Computed values

At the DFT-PBE level, HfZrN2 (space group P4/mmm, #123) shows a volume of the unit cell (4 atoms) of 47.66 Å³.
At the DFT-r2SCAN level, C49 HfSi2 shows a unit cell volume (12 atoms) of 194.2 Å³ and a volume per atom of 16.18 Å³.
At the MACE-MPA-0 (machine-learned potential) level, Mn3GeC (space group I4/mcm) shows a cell volume (Z = 4) of 223.2 Å³ and a volume per atom of 11.16 Å³.
At the DFT-r2SCAN level, Bi2O3 (space group Pmn2_1, #31) shows a unit cell volume (Z = 2) of 197.6 Å³.
At the MACE-MPA-0 (machine-learned potential) level, Sc2ZnO4 (space group R3m, #160) shows a unit-cell volume (hexagonal axes, Z = 3) of 264.7 Å³.
According to r2SCAN+rVV10, YZrSb (space group I4/mmm) has a unit cell volume (12 atoms) of 301.7 Å³.
At the optB86b-vdW level, Ge5Te3Br4 (space group Imm2, #44) shows a unit cell volume (24 atoms) of 692.2 Å³.
At the DFT-r2SCAN level, CaCoZn11 (space group C2/m, #12) shows a volume of the conventional unit cell (Z = 2) of 389.0 Å³.
At the AM05 level, ScAlN2 (space group P3m1, #156) shows a volume of the conventional unit cell of 98.50 Å³ and a number of formula units Z of 2.
At the DFT-r2SCAN level, CaNi2Al10 (space group Cmcm, #63) shows a unit cell volume of 814.3 Å³, a number of atoms in the cell of 52 and a volume per atom of 15.66 Å³.
At the PBE+D3(BJ) level, Ga12Te9SeS2 (space group P31m) shows a unit cell volume of 674.2 Å³ and a number of formula units Z of 1.
At the DFT-r2SCAN level, Zr2Nb2VN5 (space group P3m1, #156) shows a unit cell volume (Z = 1) of 109.5 Å³ and a volume per atom of 10.95 Å³.
According to r2SCAN+U+rVV10, Fe2ScCl8 (space group Cm, #8) has a unit cell volume of 570.5 Å³, a number of formula units Z of 2 and a volume per atom of 25.93 Å³.
At the DFT-r2SCAN level, CaAs3 (space group C2/m, #12) shows a unit-cell volume (16 atoms) of 375.0 Å³.
At the SevenNet-0 (machine-learned potential) level, Ga4AsSb3 (space group I-42m, #121) shows a unit cell volume (16 atoms) of 453.8 Å³.
At the DFT-PBE level, bcc Ta shows a cell volume V of 36.57 Å³, a number of atoms in the cell of 2 and a volume per atom of 18.28 Å³.
According to PBE+U, Co4CrSiO8 (space group C2, #5) has a conventional cell volume (28 atoms) of 287.3 Å³.
According to PET-OMat-S (machine-learned potential), Fe7Ge (space group I4/mmm) has a unit-cell volume (16 atoms) of 191.7 Å³ and a volume per atom of 11.98 Å³.
According to DFT-r2SCAN, RbAu4Sn5 (space group I-4) has a volume of the conventional unit cell of 583.6 Å³ and a number of atoms in the cell of 20.
At the SevenNet-l3i5 (machine-learned potential) level, CaLaYAg (space group P4mm) shows a unit cell volume (4 atoms) of 125.3 Å³.
At the DFT-r2SCAN level, Mg2FeRh3 (space group P4/mmm, #123) shows a unit cell volume of 85.56 Å³ and a number of atoms in the cell of 6.
According to MACE-MPA-0 (machine-learned potential), V3WFe2 (space group P4/mmm, #123) has a unit cell volume of 78.72 Å³ and a number of atoms in the cell of 6.
According to SevenNet-l3i5 (machine-learned potential), AuAsO2 (space group P2_1/m, #11) (remark: doubtful: it relaxed to a cell whose proportions differ from the given one's by over 8%) has a unit cell volume (8 atoms) of 131.6 Å³ and a volume per atom of 16.45 Å³.
According to DFT-r2SCAN, AgMnS2 (space group P6_3/mmc, #194) (remark: doubtful: it relaxed to a cell whose proportions differ from the given one's by over 8%) has a unit cell volume (Z = 2) of 161.2 Å³.